| formula | space group | theory | remark | result |
|---|---|---|---|---|
| rhombohedral MgAl2Se4 | R-3m | r²SCAN with spin–orbit coupling | - | intrinsic thermopower at 900 K -794 μV/K |
| BaBi2Se4 | Cmcm | HSE06 with spin–orbit coupling | - | intrinsic Seebeck coefficient along the a axis at room temperature -430 μV/K; intrinsic Seebeck coefficient along the a axis at 600 K -279 μV/K; intrinsic Seebeck coefficient along the a axis at 900 K -223 μV/K; thermoelectric power of the undoped crystal parallel to the b axis at room temperature -398 μV/K; thermoelectric power of the undoped crystal parallel to the b axis at 600 K -227 μV/K; thermoelectric power of the undoped crystal parallel to the b axis at 900 K -156 μV/K |
| trigonal GaGeAsS | P3m1 | HSE06 with spin–orbit coupling | - | intrinsic Seebeck coefficient along the a axis at 900 K -689 μV/K; S_c (undoped, 900 K) 347 μV/K |
| hexagonal RbYTe2 | P63/mmc | r²SCAN with spin–orbit coupling | - | intrinsic Seebeck coefficient along the a axis at 900 K 27 μV/K |
| Ba3Mg2Cu2P4 | P-3m1 | r²SCAN with spin–orbit coupling | The undoped crystal's own electrons and holes change the coefficient by 10 μV/K or more up to 10¹⁸ per cm³ at 300 K, up to 10¹⁹ at 600 K and up to 10²⁰ at 900 K, and the second set's often at heavier doping and lower temperature too. Those values hang on the gap, and on giving electrons and holes the same relaxation time. r2SCAN usually makes a gap too narrow. HSE06 gives these bands a gap of 0.72 eV | intrinsic thermopower at room temperature 118 μV/K; intrinsic thermopower at 600 K 73 μV/K; intrinsic thermopower at 900 K 50 μV/K |
| orthorhombic La2Te2S | Cmc21 | HSE06 with spin–orbit coupling | - | intrinsic Seebeck coefficient along the a axis at 900 K -587 μV/K; thermoelectric power of the undoped crystal parallel to the b axis at 900 K -642 μV/K; S_c (undoped, 900 K) -295 μV/K |
| monoclinic AuSbTe | C2/c | HSE06 with spin–orbit coupling | - | intrinsic thermopower at room temperature 19 μV/K; intrinsic thermopower at 600 K -60 μV/K; intrinsic thermopower at 900 K -79 μV/K |
| tetragonal Ba4As2S | I-42d | r²SCAN with spin–orbit coupling | - | intrinsic Seebeck coefficient along the a axis at 900 K -374 μV/K; S_c (undoped, 900 K) -436 μV/K |
| NbCoSi | Pnma | r²SCAN with spin–orbit coupling | The undoped crystal's own electrons and holes change the coefficient by 10 μV/K or more up to 10²¹ per cm³ at 300 K, up to 10²¹ at 600 K and up to 10²¹ at 900 K, and the second set's often at heavier doping and lower temperature too. Those values, of which some even have their sign reversed, hang on the overlap, and on giving electrons and holes the same relaxation time | intrinsic Seebeck coefficient along the a axis at room temperature 26 μV/K; intrinsic Seebeck coefficient along the a axis at 600 K 19 μV/K; intrinsic Seebeck coefficient along the a axis at 900 K 1 μV/K; thermoelectric power of the undoped crystal parallel to the b axis at room temperature 1 μV/K; thermoelectric power of the undoped crystal parallel to the b axis at 600 K -7 μV/K; thermoelectric power of the undoped crystal parallel to the b axis at 900 K -7 μV/K |
| Ba3Rh(CN)3 | P63/m | HSE06 with spin–orbit coupling | - | intrinsic Seebeck coefficient along the a axis at 600 K -613 μV/K; intrinsic Seebeck coefficient along the a axis at 900 K -449 μV/K; S_c (undoped, 600 K) 267 μV/K; S_c (undoped, 900 K) 188 μV/K |
| naldrettite (Pd2Sb) | - | r²SCAN with spin–orbit coupling | The undoped crystal's own electrons and holes change the coefficient by 10 μV/K or more up to 10²¹ per cm³ at 300 K, up to 10²¹ at 600 K and up to 10²¹ at 900 K, and the second set's often at heavier doping and lower temperature too. Those values, of which some even have their sign reversed, hang on the overlap, and on giving electrons and holes the same relaxation time. HSE06 gives these bands no gap | S_c (undoped, 300 K) -9 μV/K; S_c (undoped, 600 K) -8 μV/K; S_c (undoped, 900 K) -2 μV/K |
| orthorhombic TaNiTe5 | Cmcm | r²SCAN with spin–orbit coupling | The undoped crystal's own electrons and holes change the coefficient by 10 μV/K or more up to 10²¹ per cm³ at 300 K, up to 10²¹ at 600 K and up to 10²¹ at 900 K, and the second set's often at heavier doping and lower temperature too. Those values, of which some even have their sign reversed, hang on the overlap, and on giving electrons and holes the same relaxation time. r2SCAN can close a real gap. HSE06 gives these bands no gap | intrinsic Seebeck coefficient along the a axis at room temperature 0 μV/K; intrinsic Seebeck coefficient along the a axis at 600 K 2 μV/K; intrinsic Seebeck coefficient along the a axis at 900 K 5 μV/K; thermoelectric power of the undoped crystal parallel to the b axis at room temperature 14 μV/K; thermoelectric power of the undoped crystal parallel to the b axis at 600 K 23 μV/K; thermoelectric power of the undoped crystal parallel to the b axis at 900 K 31 μV/K |
| orthorhombic Bi2O2S | Pnnm | HSE06 with spin–orbit coupling | - | intrinsic Seebeck coefficient along the a axis at 900 K -440 μV/K; thermoelectric power of the undoped crystal parallel to the b axis at 900 K -700 μV/K; S_c (undoped, 900 K) -298 μV/K |
| HgAsP | R3m | HSE06 with spin–orbit coupling | - | intrinsic Seebeck coefficient along the a axis at 600 K -682 μV/K; intrinsic Seebeck coefficient along the a axis at 900 K -507 μV/K; S_c (undoped, 600 K) 381 μV/K; S_c (undoped, 900 K) 265 μV/K |
| tetragonal La2HfN2Se2 | I4/mmm | r²SCAN with spin–orbit coupling | The undoped crystal's own electrons and holes change the coefficient by 10 μV/K or more up to 10¹⁸ per cm³ at 900 K, and the second set's often at heavier doping and lower temperature too. Those values hang on the gap, and on giving electrons and holes the same relaxation time. r2SCAN usually makes a gap too narrow. HSE06 gives these bands a gap of 1.59 eV | intrinsic Seebeck coefficient along the a axis at 600 K -130 μV/K; intrinsic Seebeck coefficient along the a axis at 900 K -72 μV/K; S_c (undoped, 600 K) 695 μV/K; S_c (undoped, 900 K) 94 μV/K |
| orthorhombic BaCaSi | Pnma | r²SCAN with spin–orbit coupling | The undoped crystal's own electrons and holes change the coefficient by 10 μV/K or more up to 10¹⁹ per cm³ at 600 K and up to 10²⁰ at 900 K, and the second set's often at heavier doping and lower temperature too. Those values, of which some even have their sign reversed, hang on the gap, and on giving electrons and holes the same relaxation time. r2SCAN usually makes a gap too narrow. HSE06 gives these bands a gap of 0.68 eV | S_c (undoped, 300 K) -599 μV/K; S_c (undoped, 600 K) -322 μV/K; S_c (undoped, 900 K) -236 μV/K |